First-principles data

- W2SeTe3, vanadium substituting for tungsten (next to 2 Se and 4 Te) in a sheet, 1 in 12: PET-MAD-S 1.6 (machine-learned potential) substitutional energy -1.07 eV